SCAN+rVV10 run on Th4N4ClF3 (#8) (remark: doubtful: it includes the strain energy of another functional's geometry) finished: energy of mixing from ThNF and ThNCl in the R-3m structure = 65.48 meV/atom